Computed values

formula	symmetry	functional	elastic constant C44 [GPa]	elastic constant C55 [GPa]	elastic constant C66 [GPa]	elastic constant C15 [GPa]	elastic constant C25 [GPa]	elastic constant C35 [GPa]
monoclinic Y₆AsP₃S₂	C2/m	r²SCAN	89.7	55.0	51.1	18.2	-9.4	-7.1